With r2SCAN+U, we obtain for Ce(HCO2)3 in R3m a distance to the next valence band of its spin of 2.05 eV and a distance to the valence top of the other spin of 2.12 eV.
With r2SCAN, we obtain for Ni₂Se in Cmcm a formation energy of -0.2 eV per atom.
Calculations on Au(111)/Ag₂BaGeS₄(100), coincidence cell 2 with r2SCAN+rVV10 (remark: this method failed a lab check: work of separation) yield a work of separation of 0.948 J/m².
Calculations on ZnSiF₆·6H₂O in R-3 with r2SCAN+rVV10 yield a hole mass (in the ab plane) of 8.4 m_e and a hole mass (along c) of 14 m_e.
With r2SCAN, we obtain for RbCmW₂O₈ in C2/c an electron density of states mass of 6.4 m_e, an effective density of conduction states at 300 K of 4e+20 per cm³, a distance to the next conduction band of its spin of 0.07 eV, a hole mass of 19 m_e, a hole density of states mass of 21 m_e and an effective density of valence states at 300 K of 2.5e+21 per cm³.
Calculations on C₆H₁₅ClN₄O₂ in P1 with r2SCAN+rVV10 yield an electrons per atom (filled shells, C 2p) of 2.6, a band centre from the valence band top (filled shells, C 2p) of -4.94 eV, an electrons per atom (filled shells, H 1s) of 0.6, a band centre from the valence band top (filled shells, H 1s) of -5.88 eV, an electrons per atom (filled shells, O 2p) of 4.7 and a band centre from the valence band top (filled shells, O 2p) of -2.54 eV.
With HSE06, we obtain for Cd3Nb(H2PO3)8·4H2O in P1 a computed band gap of 2.2 eV.
Calculations on In₃Al₃As₄P₂ in Cm (at p = 1.5 GPa) with evGW@r2SCAN yield a computed band gap of 2.0 eV.
Calculations on MnPd₃Ge₂ in Pnma with r2SCAN yield an electrons per atom (filled shells, Mn 3d) of 5.5, a band centre from the Fermi level (filled shells, Mn 3d) of -3.39 eV, an electrons per atom (filled shells, Pd 4d) of 9.3, a band centre from the Fermi level (filled shells, Pd 4d) of -3.71 eV, an electrons per atom (filled shells, Ge 4s) of 1.5 and a band centre from the Fermi level (filled shells, Ge 4s) of -9.45 eV.
Calculations on Zr₂TiPd₂In₃ in Amm2 with PBEsol yield a magnetic moment of 0.0 μB per atom.
Calculations on ordered GeSe₀.₈₇₅S₀.₁₂₅ in P-1 with HSE06 + spin-orbit coupling yield a undoped Seebeck coefficient (best conducting, 900 K) of -462 μV/K, a undoped Seebeck coefficient (second, 900 K) of -401 μV/K and a undoped Seebeck coefficient (third, 900 K) of -330 μV/K.
Calculations on holes in Ag₂PdO₂ in Immm with HSE06 + spin-orbit coupling yield a Seebeck coefficient at 300 K (doping 1e+18 per cm³) of 582 μV/K, a Seebeck coefficient at 300 K (doping 1e+19 per cm³) of 385 μV/K, a Seebeck coefficient at 300 K (doping 1e+20 per cm³) of 193 μV/K and a Seebeck coefficient at 300 K (doping 1e+21 per cm³) of 63 μV/K.
With r2SCAN, we obtain for CaNi₂Al₃ in P6/mmm a resistivity times mean free path along worst axis of 22.2 ×10⁻¹⁶ Ω m².
Calculations on ordered Pd₃In₀.₂₅Ga₀.₇₅ in P4/mmm with r2SCAN yield a states at the Fermi level per eV per atom of its element (Pd 4d) of 0.80, a states at the Fermi level per eV per atom of its element (In 5s) of 0.17, a states at the Fermi level per eV per atom of its element (In 5p) of 0.16, a states at the Fermi level per eV per atom of its element (Ga 4s) of 0.21 and a states at the Fermi level per eV per atom of its element (Ga 4p) of 0.15.
With r2SCAN+rVV10, we obtain for Rb₂Mg₃GeP₄ in C222 a hole mass (along b) of 0.63 m_e, a hole mass (along a) of 1.0 m_e and a hole mass (along c) of 1.8 m_e.
With r2SCAN shifted to the HSE06 gap, we obtain for Rb₃La₂YO₆ in C2/m a refractive index at 589 nm (perpendicular to the ab plane) of 1.82, a refractive index at 589 nm (along a) of 1.90 and a refractive index at 589 nm (along b) of 1.90.